Compound; Space group; Theory; Total magnetic moment [μB per formula unit]
Bi4Cd3Mg3; Pm, No. 6; r2SCAN; 0.00